monoclinic MnSe4Zr2 [C2/m, no. 12] by r2SCAN meta-GGA => free path beyond which half of the heat is carried at 300 K by the Boltzmann equation in r2SCAN 25.4 nm, share of the heat-carrying phonons' scattering that is by four-phonon collisions at 300 K by the Boltzmann equation in r2SCAN 6.2 %
monoclinic As3BiP2Y6 [C2/m, no. 12] by r²SCAN+rVV10 (remark: metallic, and in good metals electrons carry most of the heat) => bulk over shear modulus 1.48, longitudinal sound speed 5.18 km/s, transverse sound speed 3.09 km/s, mean sound speed 3.42 km/s, Debye temperature 348 K, minimum lattice thermal conductivity 0.74 W/(m K)
trigonal AlCu6Y2 [P-3m1, no. 164] by r2SCAN meta-GGA => unscreened plasma energy of free electrons 4.40 eV, least unscreened plasma energy over polarisations 4.14 eV, lowest plasmon 13.51 eV, plasmonic quality −ε1/ε2 at 633 nm 1.1, sunlight absorbed by an opaque piece 29 %, daylight through a 10 nm film 33 %
Cs2CaSnBr6 [Fm-3m] by r²SCAN+rVV10 => electron density of states mass 1.3 m_e, effective density of conduction states at 300 K 3.6e+19 per cm³, distance to the next conduction band 0.44 eV, hole mass 1.4 m_e, hole density of states mass 3.8 m_e, effective density of valence states at 300 K 1.9e+20 per cm³
tetragonal Ge2O6Pb3Zn [P4mm, no. 99] by TASK => computed smallest direct gap 1.804 eV
trigonal C2FIn3 [P3, no. 143] by r2SCAN meta-GGA => energy of formation -0.6 eV/atom
HfSn2S3Se3 [P3m1] by HSE06+D3(BJ) => lowest optical phonon at the zone centre (negative if imaginary) 23.88 cm⁻¹
monoclinic La3Pt2Zn4 [C2/m, no. 12], Cu_Pt, 1/6 substitution by r2SCAN meta-GGA => substitution energy 2.0 eV
cubic FeMn3S4 [P-43m, no. 215] by r2SCAN meta-GGA => electron density of states mass 0.94 m_e, effective density of conduction states at 300 K 2.3e+19 per cm³, distance to the next conduction band of its spin 0.25 eV, distance to the conduction bottom of the other spin 0.83 eV, hole mass 3.7 m_e, hole density of states mass 3.4 m_e
orthorhombic NiPdSi2 [Pmc21, no. 26] by r²SCAN+rVV10 => shear modulus 79 GPa, Young's modulus 206 GPa
tetragonal AuOsRuSc3 [I4/mmm, no. 139] by r²SCAN+SOC => density of states within about 0.4 eV of the Fermi level 0.399 states/eV per atom, energy of mixing from Sc3Ru2Au and Sc3Os2Au in the P4/mmm structure -2.274 meV/atom
orthorhombic Co5Mo2Rh [Amm2, no. 38] by MS-PBEl (remark: doubtful: it includes the strain energy of another functional's geometry) => energy of formation 0.0 eV/atom
monoclinic C3GaNSi3 [Pm, no. 6], CB electrons by r²SCAN with spin–orbit coupling => highest power factor over relaxation time (with a coefficient of at least 100 microvolt per K, 300 K) 5.3 ×10¹⁰ W/(m K² s), highest power factor over relaxation time (with a coefficient of at least 100 microvolt per K, 600 K) 14 ×10¹⁰ W/(m K² s)
rhombohedral ClErH [R-3m, no. 166], holes by r²SCAN with spin–orbit coupling (remark: The undoped crystal's own electrons and holes change the coefficient by 10 μV/K or more up to 10²⁰ per cm³ at 300 K, up to 10²⁰ at 600 K and up to 10²¹ at 900 K, and the second set's often at heavier doping and lower temperature too. Those values, of which some even have their sign reversed, hang on the overlap, and on giving electrons and holes the same relaxation time. r2SCAN can close a real gap. In the DFT code and without spin-orbit coupling, HSE06 gives these bands no gap) => Seebeck coefficient at 600 K (doping 1e+18 per cm³) -33 μV/K, Seebeck coefficient at 600 K (doping 1e+19 per cm³) -33 μV/K, Seebeck coefficient at 600 K (doping 1e+20 per cm³) -31 μV/K, Seebeck coefficient at 600 K (doping 1e+21 per cm³) 12 μV/K
Hf-terminated SrHfO3(101) (orthorhombic perovskite type)–Rh(111) interface by r²SCAN+rVV10 (remark: this method failed a lab check: a work of adhesion's change between two substrates) => work of separation 1.67 J/m², work of adhesion (at most twice the metal's surface energy) 1.67 J/m², contact angle 112 degrees
CoTe2 [P-3m1] by r²SCAN+rVV10 => states at Fermi level with spin-orbit coupling 0.45 per eV per atom
triclinic FeGa3La4O12 [P-1, no. 2] by r²SCAN+U => mean electron mass 17.00 m_e
triclinic CoI10Y6 [P-1, no. 2] by r²SCAN+rVV10 => electron density of states mass 5.3 m_e, effective density of conduction states at 300 K 3.1e+20 per cm³, distance to the next conduction band of its spin 0.37 eV, distance to the conduction bottom of the other spin 0.54 eV, hole mass 2.1 m_e, hole density of states mass 2.4 m_e
monoclinic Co3IrTe8 [C2/m, no. 12] by r²SCAN+rVV10 => states at the Fermi level 0.46 per eV per atom
orthorhombic AlCoPtTi [F222, no. 22] by PET-OMat-S (machine-learned potential) => volume 14 Å³/atom
monoclinic lead(II) titanate [P21/m, no. 11], under biaxial strain of +3% in the (100) plane, other dimensions fixed by r2SCAN meta-GGA => lowest optical phonon at the zone centre (negative if imaginary) 37.44 cm⁻¹, mean electronic relative permittivity 4.797, long-wavelength refractive index (mean over directions) 2.190; vs experimental value: unstrained PbTiO3 (P4mm): electronic permittivity = 6.25, refractive index = 2.6977 (at 589 nm)
cadmium(II) telluride, +2% equibiaxial strain in (110) by PET-OMAD-S+D3(BJ) (machine-learned potential) => mean lattice thermal conductivity at 300 K 6.342 W/(m K), mean lattice thermal conductivity at 300 K with a single isotope of each element 6.493 W/(m K); vs experimental value: unstrained CdTe (F-43m): thermal conductivity = 0.06 W/(cm K) (298 K, approximate value)
V6Ge2P [P-62m] by r2SCAN meta-GGA => electrons per atom (filled shells, P 3p) 3.7, band centre from the Fermi level (filled shells, P 3p) -5.12 eV
hexagonal AsC2TeTi4 [P-6m2, no. 187] by r2SCAN meta-GGA => computed band gap with spin-orbit coupling 0.00 eV